Calculated properties

Task: estimate the HSE result for CsRbH2S2 (space group Pm) (-0.75% biaxial strain in the (100) plane).
Answer: longest H bond length in the first coordination shell 1.343 Å

Q: What does DD-PBE0+SOC give for ZnTeO4 (space group P2/c) (+1.2% biaxial strain in the (010) plane)?
A: The computed direct gap Eg,dir is 3.635 eV.

Task: estimate the r²SCAN result for the Mössbauer hyperfine parameters of 119Sn in NbNiSn (space group F-43m).
Answer: Sn Mössbauer shift δ (w.r.t. CaSnO3 or SnO2) 1.42 mm/s and electric quadrupole splitting at the tin nucleus 0.00 mm/s

Task: estimate the r²SCAN result for Pd8CuAs2 (space group Cm).
Answer: mean atoms-in-molecules (AIM) charge on Pd -0.09 e, mean atoms-in-molecules (AIM) charge on Cu 0.26 e and mean atoms-in-molecules (AIM) charge on As 0.24 e